Simulation summary

## SrNiC (space group P42/mmc)
PET-OMat-S (machine-learned potential) results
cell volume: 109.1 Å³
number of formula units Z: 2

## PtSiS (space group P213)
r2SCAN+rVV10 results
unit-cell volume: 194.3 Å³
number of atoms in the cell: 12
volume per atom: 16.19 Å³

## Hf2FeLiO6 (space group R3, rhombohedral)
PBEsol results
unit cell volume (hexagonal axes): 338.0 Å³
number of atoms in the cell: 30

## AlMo2Nb3 (space group P4/mmm, tetragonal)
PBEsol results
unit cell volume (6 atoms): 98.39 Å³

## ZnHg2Mg3Gd3 (space group P-62m, hexagonal)
r2SCAN results
unit cell volume: 219.1 Å³
number of atoms in the cell: 9

## RuCoSr2O6 (space group P1, triclinic)
r2SCAN results
unit cell volume (Z = 2): 246.4 Å³
volume per atom: 12.32 Å³

## Pb2PoSe (space group R-3m, rhombohedral)
r2SCAN results
cell volume V (hexagonal axes): 397.0 Å³
number of atoms in the cell: 12
volume per atom: 33.08 Å³

## AuCuSe2S2 (space group P21/m, monoclinic)
r2SCAN results
volume of the conventional unit cell: 251.6 Å³
number of formula units Z: 2

## monoclinic digallium triselenide
r2SCAN+D3(BJ)-ATM results
volume of the conventional unit cell: 493.7 Å³
number of formula units Z: 4

## NaAsSe2 (space group Pc, monoclinic)
r2SCAN+rVV10 results
unit cell volume (Z = 2): 205.3 Å³

## CoCaN (space group P42/mmc, tetragonal)
r2SCAN results
volume of the unit cell (6 atoms): 89.40 Å³

## SZO (space group C2/m, monoclinic)
SCAN+rVV10 results
unit cell volume: 304.3 Å³
number of atoms in the cell: 20

## GaNi7P2 (space group I4/mmm, tetragonal)
r2SCAN results
unit cell volume (Z = 2): 228.0 Å³

## Zn2CuPdLa4 (space group P-6m2, hexagonal)
HSE06+D3(BJ) results
remark: doubtful: it relaxed to a cell whose proportions differ from the given one's by over 8%
volume of the unit cell (Z = 1): 187.6 Å³

## TiTeSe (space group P3m1, trigonal)
r2SCAN+D4 results
unit-cell volume: 75.39 Å³
number of formula units Z: 1

## K2Na2Eu4Nb2O13 (space group C2/c)
r2SCAN results
volume of the conventional unit cell (92 atoms): 1366 Å³

## Cd2K3Cl7 (space group I4/mmm, tetragonal)
r2SCAN+D3(BJ) results
volume of the conventional unit cell: 682.2 Å³
number of atoms in the cell: 24

## Sr3Ni2O5 (space group Cmmm)
PBEsol results
remark: doubtful
volume of the unit cell (Z = 2): 267.3 Å³

## As16S17 (space group P2, monoclinic)
HSE06+D3 results
cell volume V (Z = 1): 796.9 Å³
volume per atom: 24.15 Å³

## In3Ru2Sc3 (space group P-62m, hexagonal)
r2SCAN results
conventional cell volume: 157.6 Å³
number of formula units Z: 1
volume per atom: 19.69 Å³

## Ta4Ru (space group I4/m)
r2SCAN+rVV10 results
unit cell volume (Z = 2): 168.7 Å³
volume per atom: 16.87 Å³

## potassium metaantimonate (space group Cmcm, orthorhombic)
r2SCAN results
cell volume (20 atoms): 272.0 Å³

## Cd2O4C (space group Pnma, orthorhombic)
r2SCAN results
unit cell volume: 362.3 Å³
number of formula units Z: 4

## CsCl-type ScAg
PET-OMat-S (machine-learned potential) results
conventional cell volume: 40.61 Å³
number of atoms in the cell: 2

## RbYLuF7 (space group Amm2)
PET-MAD-S 1.6+D3(BJ) (machine-learned potential) results
conventional cell volume: 331.9 Å³
number of formula units Z: 2
volume per atom: 16.60 Å³

## InNaCs2I4 (space group P2/m, monoclinic)
PET-OMat-S+D3(BJ) (machine-learned potential) results
cell volume (8 atoms): 368.3 Å³

## Cs2GeH6 (space group Fm-3m, cubic)
PBEsol results
unit cell volume (Z = 4): 597.4 Å³

## RbAlSe2O8 (space group P-3m1, trigonal)
r2SCAN results
unit-cell volume (Z = 1): 191.3 Å³

## Co3Fe4 (space group I4/mmm, tetragonal)
r2SCAN results
unit cell volume: 160.6 Å³
number of atoms in the cell: 14

## Co4MoTaLi2 (space group P4/mmm, tetragonal)
PBEsol results
cell volume (Z = 1): 93.44 Å³

## Bi3SeS3 (space group P21/m, monoclinic)
r2SCAN+rVV10 results
unit cell volume: 394.1 Å³
number of atoms in the cell: 14

## Sn3CuSr2 (space group Cm, monoclinic)
r2SCAN results
volume of the conventional unit cell (Z = 2): 334.1 Å³